## cubic SrMg(110) deposited on hexagonal Nb4AlC3(0001)
r²SCAN+rVV10 results
W_sep: 2.13 J m-2
shortest distance across the interface: 2.91 Å
contact potential Vc: -1.64 eV